DFT results

crystal; symmetry; system; theory; result
Bi₂GaY₆; P-62m; neutral interstitial gallium, relative to the pure elements, supercell of 27 atoms; DFT (r2SCAN); formation enthalpy -0.38 eV
AlFeGd₃S₇; P6₃; 155Gd Mössbauer spectrum; DFT (r2SCAN); Gd isomer shift relative to the SmPd₃ source 0.58 mm/s
Al₂SrGeO₆; R-3; -; DFT (r2SCAN); "crystallographic density D_x 4.20 g cm⁻³; E_compound − E_competing phases 49 meV/atom; E_coh 5.87 eV per atom"
L12 Rh₃Sc; -; -; isotropic Eliashberg theory in r²SCAN; r2SCAN superconducting transition temperature from isotropic Eliashberg theory 0.6 K
AgSr₃F₇; Cmcm; -; DFT (r2SCAN); average volume per atom 16.7 Å³/atom
VNbS₅; P2₁/m; -; r²SCAN+rVV10; "EFG tensor eigenvalue V_zz for Nb -2.66 ×10²¹ V/m²; electric field gradient asymmetry η at the niobium nucleus 0.51; unsigned quadrupole coupling constant (QCC) of Nb 20.5 MHz; frequency of the uppermost Nb NQR line 3.35 MHz; EFG tensor eigenvalue V_zz for V 1.50 ×10²¹ V/m²; electric field gradient asymmetry η at the vanadium nucleus 0.48"
Y3TaN4; Cmmm; on the lattice of Sc3TaN4; hybrid DFT (HSE06); calculated bandgap energy 0.00 eV
InAg₂Mg₈; C2/m; -; DFT (r2SCAN); "silver 4d occupation number per atom 9.9; DOS-weighted average of E − E_F over occupied Ag 4d states -5.61 eV; indium 5s occupation number per atom 1.7; DOS-weighted average of E − E_F over occupied In 5s states -5.69 eV; indium 5p occupation number per atom 3.8; DOS-weighted average of E − E_F over occupied In 5p states -2.39 eV"